compound	symmetry	case	theory	remark	result	expt.
KLiSO4	P31c	-	r²SCAN	-	energy above hull 0.0 meV/atom; cohesive energy 4.45 eV/atom; density 2.40 g/cm³	KLiSO4 (P63): density 2.393 g/cm³
amorphous TiO2-GeO2-Ta2O5 (36.9 mol% GeO2 and 11.7 mol% Ta2O5, balance TiO2)	-	-	r2SCAN+rVV10	a learned potential made the glass	electronic dielectric constant 4.07; static dielectric constant 14.9	-
WAcN3	R3c	-	HSE	-	magnetic moment 0.00 μB per atom	-
Mg2Ra3Sb4	C2/m	-	HSE	-	calculated band gap 0.00 eV	-
GaZnCuSe3	Cm	-	HSE	-	calculated band gap 1.16 eV	-
AuNi2La2	Cmmm	-	r²SCAN	-	phonon-limited resistivity at 300 K 35.7 μΩ cm	-
Tl2Te5	C2/m	-	r2SCAN+rVV10	-	magnetic moment 0.00 μB per atom	-
α-arsenic tritelluride(100) surface	-	Te termination above As, from the bulk band edges	r2SCAN+rVV10	-	surface electron affinity 4.30 eV	-
Pd3S4	Fd-3m	-	HSE	-	calculated band gap 0.00 eV	-
AuYSe2	Pmn2_1	-	r2SCAN+rVV10	-	energy above hull 68 meV/atom; cohesive energy 4.72 eV/atom; density 7.39 g/cm³; formation energy with spin-orbit coupling -1.316 eV/atom	-
GaMnTa	I4mm	-	GGA-PBEsol	-	formation energy -0.13 eV per atom	-
InTl3O3	P2_1/m	-	r2SCAN+rVV10	-	elastic constant (C46) -0.9 GPa	-
LiZr2Mg2	I4/mmm	-	PET-OMat-S (machine-learned potential)	doubtful: it relaxed to a cell whose proportions differ from the given one's by over 8%; without LO-TO splitting	highest zone-center phonon 405 cm⁻¹	-
chromium selenide bromide	Pmmn	-	rVV10+SOC	-	magnetic moment 1.00 μB per atom	-
Y6P3TeS2	C2/m	-	r²SCAN	-	mean Bader basin volume (Y) 15.5 Å³; mean Bader basin volume (P) 30.7 Å³; mean Bader basin volume (Te) 37.0 Å³; mean Bader basin volume (S) 29.7 Å³	-
amorphous Si51Al39Zr10 oxynitride with 39% N	-	-	r2SCAN+rVV10	a learned potential made the glass	density 3.22 g/cm³	-
Zn7S5Te2	R3m	-	GGA-PBEsol	-	lowest optical phonon at the zone centre (negative if imaginary) 27.87 cm⁻¹; mean lattice thermal conductivity at 300 K 8.409 W/(m K); lattice thermal conductivity across the c axis at 300 K 9.758 W/(m K); mean lattice thermal conductivity at 300 K with a single isotope of each element 8.730 W/(m K)	-
Chevrel-phase Mo6TmS8	-	-	r²SCAN	-	mean Bader basin volume (Tm) 15.5 Å³; mean Bader basin volume (Mo) 13.1 Å³; mean Bader basin volume (S) 22.0 Å³	-
Li4Au3F12	Im-3	-	HSE	-	calculated gap of one spin 4.23 eV	-
Mg3NiCl8	R-3m	-	r2SCAN+U+rVV10	-	mean spins with what they induce (Ni) 2 μB	-
Ti6Al2O	Fm-3m	-	GGA-PBEsol	-	volume 14.7 Å³ per atom	-
Rb2SiP2	Ibam	-	r2SCAN+D3(BJ)	-	electron effective mass 0.63 electron masses	-
Li3YB2O6	P2_1/c	absolute temperature 300 K	r²SCAN	-	frequency below which heat is carried (50%) 65 cm-1; frequency below which heat is carried (90%) 167 cm-1	-
Ru2TaHf	Fm-3m	-	r²SCAN	-	formation energy -0.59 eV per atom	-
Hg2SeS	P3m1	-	r2SCAN+rVV10	-	electrons per atom (filled shells, Hg 5d) 10; band centre from the Fermi level (filled shells, Hg 5d) -6.67 eV; electrons per atom (filled shells, Se 4p) 5.0; band centre from the Fermi level (filled shells, Se 4p) -2.56 eV; electrons per atom (filled shells, S 3p) 5.0; band centre from the Fermi level (filled shells, S 3p) -2.99 eV	-
FeNbB	Pnma	-	r2SCAN + SOC	-	magnetic anisotropy constant 0.72 MJ/m³; magnetic anisotropy energy 0.15 meV per magnetic atom; magnetic anisotropy field 2.7 T; magnetic hardness parameter 1.43; bound on the energy product 89 kJ/m³; spin magnetisation 0.67 T	-
Hg2SnPb3Te6	P3m1	-	r²SCAN	-	density of states within about 0.4 eV of the Fermi level 0.272 states/eV per atom	-
thallium(I) orthovanadate	Imm2	-	HSE06+BSE	-	binding energy of the lowest direct exciton 0.501 eV; energy of the lowest bright exciton 2.956 eV; refractive index at 589 nm with excitons 2.687	-
RhSi	P21/c	-	r²SCAN	-	formation energy -0.82 eV per atom	RhSi (P213): formation enthalpy -122.17 kJ/mol, or -0.63312 eV/atom
K2NpZr2S6	C2/m	-	r2SCAN+rVV10	-	electrons per atom (filled shells, S 3p) 4.7; band centre from the Fermi level (filled shells, S 3p) -4.05 eV	-
AlZn5Pt6	Immm	-	r²SCAN	metallic, and in good metals electrons carry most of the heat	bulk over shear modulus 2.55; longitudinal sound speed 4.52 km/s; transverse sound speed 2.29 km/s; mean sound speed 2.57 km/s; Debye temperature 316 K; minimum lattice thermal conductivity 0.86 W/(m K)	-
C18H10Cl2N2O2	P-1	-	r2SCAN+rVV10	-	energy above hull 276 meV/atom; cohesive energy 5.42 eV/atom; density 1.72 g/cm³	-